We ran DFT-PBEsol on TiSeN2S (I-4m2) and found that its unit-cell volume is 140.9 Å³ and its number of formula units Z is 2.
When F6Mg2Sn (C2/c) is calculated with hybrid DFT (HSE06), the unit-cell volume is 448.9 Å³ and the number of atoms in the cell is 36.
When Al2CoRu (Fm-3m) is calculated with DFT (r2SCAN), the unit-cell volume is 197.2 Å³ and the number of atoms in the cell is 16.
We ran DFT (LDA) on AlIn3N4 (Pmm2) and found that its unit-cell volume is 118.3 Å³ and its number of formula units Z is 1.
When W5Ta (Cmmm) is calculated with PW91, the unit-cell volume is 198.2 Å³ and the number of formula units Z is 2.
When P2Rh2Sr (P3_221) is calculated with hybrid DFT (HSE06), the unit-cell volume (Z = 3) is 272.6 Å³ and the volume per atom is 18.17 Å³.
We ran DFT-PBEsol on Co2Ge (Pnma) and found that its unit-cell volume is 134.0 Å³ and its number of formula units Z is 4.
When HfO8SnZr2 (C222) is calculated with DFT-PBE, the unit-cell volume (24 atoms) is 349.3 Å³.
When wurtzite CdTe is calculated with Stillinger-Weber (force field), the unit-cell volume (4 atoms) is 137.7 Å³.
We ran DFT (r2SCAN) on Al2Be2Y (P4/nmm) and found that its unit-cell volume (10 atoms) is 158.7 Å³.
We ran DFT-PBEsol on Ga6AlN3As4 (Imm2) and found that its unit-cell volume is 480.5 Å³ and its number of atoms in the cell is 28.
When Au4Cu3Hg (I4/mmm) is calculated with MS-B86bl, the unit-cell volume (16 atoms) is 247.9 Å³.
We ran DFT (r2SCAN) on Mn2Re (P6_3/mmc) and found that its unit-cell volume is 149.9 Å³ and its number of formula units Z is 4.
When CdS4Sr3 (Pm-3m) is calculated with r²SCAN+D4+SOC, the unit-cell volume is 205.2 Å³, the number of atoms in the cell is 8 and the volume per atom is 25.66 Å³.
We ran DFT (r2SCAN) on ordered AgIn0.5Ga0.5O2 (P2/m) and found that its unit-cell volume (8 atoms) is 106.7 Å³.
We ran DFT-PBEsol on NbVN2 (P3m1) and found that its unit-cell volume is 46.42 Å³, its number of formula units Z is 1 and its volume per atom is 11.60 Å³.
When C8H6N2O2S4 (P-1) is calculated with r²SCAN+rVV10, the unit-cell volume (22 atoms) is 265.1 Å³.
We ran DFT (r2SCAN) on K2NiF4-type Ca2O4Si (I4/mmm) and found that its unit-cell volume is 148.0 Å³ and its number of formula units Z is 2.
When LiBC (F-43m) is calculated with DFT (r2SCAN), the unit-cell volume (Z = 4) is 75.24 Å³ and the volume per atom is 6.270 Å³.
We ran hybrid DFT (HSE06) on NNb2Ta (C2/m) and found that its unit-cell volume is 117.7 Å³, its number of formula units Z is 2 and its volume per atom is 14.71 Å³.
We ran DFT (r2SCAN) on K2O2Pb (P-1) and found that its unit-cell volume is 450.0 Å³, its number of formula units Z is 4 and its volume per atom is 22.50 Å³.
We ran DFT (r2SCAN) on Al4Th (P6/mmm) and found that its unit-cell volume (Z = 1) is 117.0 Å³.
We ran DFT-PBE on XeKr (Fm-3m) and found that its unit-cell volume is 765.7 Å³, its number of formula units Z is 4 and its volume per atom is 95.71 Å³.
We ran PET-OMat-S (machine-learned potential) on CsGd2RbSe4 (P2/m) and found that its unit-cell volume is 263.8 Å³ and its number of formula units Z is 1.
When N40Y17Zr20 (R-3m) is calculated with DFT-PBEsol, the unit-cell volume (hexagonal axes) is 3047 Å³ and the number of formula units Z is 3.
We ran DFT (r2SCAN) on SrSnF6 (R-3) and found that its unit-cell volume (hexagonal axes, Z = 3) is 316.1 Å³.
We ran MACE-MPA-0 (machine-learned potential) on Ag3Au (Pmmn) and found that its unit-cell volume is 144.0 Å³ and its number of formula units Z is 2.
We ran DFT-PBEsol on S3Sn (P4/nmm) and found that its unit-cell volume is 163.3 Å³, its number of atoms in the cell is 8 and its volume per atom is 20.42 Å³.
When γ′-AlNi3 is calculated with EAM (force field), the unit-cell volume is 48.47 Å³ and the number of atoms in the cell is 4.
When ordered Ga0.25Al0.75N (R-3m) is calculated with DFT-PBEsol, the unit-cell volume (hexagonal axes) is 205.9 Å³ and the number of atoms in the cell is 24.
We ran rev-vdW-DF2 on ScSe3 (Cmcm) and found that its unit-cell volume (Z = 4) is 338.6 Å³.
When Ca2IrZnO6 (C2/m) is calculated with PET-OMat-S (machine-learned potential), the unit-cell volume (Z = 2) is 242.2 Å³ and the volume per atom is 12.11 Å³.